DFT results

formula  space group  method  remark  formation enthalpy [eV atom⁻¹]  measured
tetradymite-type Bi2SeTe2  R-3m  OFR2  doubtful: it includes the strain energy of another functional's geometry  -0.3  formation enthalpy -112 kJ/mol, or -0.232 eV/atom
Ga4PdCa  Cmcm  r²SCAN  -  -0.5  -